DFT results

PET-OMat-S (machine-learned potential) run on SiGe (I-4m2) finished: volume of the unit cell = 69.58 Å³, number of formula units Z = 2
DFT-r2SCAN run on rhombohedral PbNb2O6 (R3m) finished: volume of the unit cell (hexagonal axes) = 1115 Å³, number of formula units Z = 9, volume per atom = 13.77 Å³